## MoWS6 in P4mm
r²SCAN results
calculated density: 3.261 g cm⁻³
mean nearest-neighbour distance: 2.209 Å
unit-cell edge length a: 6.331 Å
unit-cell edge length c: 5.998 Å
mean first-shell distance ⟨R⟩ for the S site: 2.275 Å

## ZrAu2PtO5 in Pnma, #62
r²SCAN results
calculated density: 10.52 g cm⁻³
signed distance to the hull of all other phases (positive above): 64 meV/atom
cohesive energy (E_coh): 5.02 eV/atom

## AlCoMn2 in F-43m, #216, uniaxial strain ∥ [001]: -1%
r²SCAN results
calculated density: 6.317 g cm⁻³
mean nearest-neighbour distance: 2.557 Å
smallest first-neighbour distance of aluminum: 2.557 Å
longest Al bond length in the first coordination shell: 2.557 Å
mean transverse strain ε_trans: 0.462 %

## NaFeO2 in I-42d
r2SCAN+U results
calculated density: 3.42 g cm⁻³
signed distance to the hull of all other phases (positive above): 13 meV/atom
expt.: NaFeO2 (phase not stated): density 4.05 g/cm³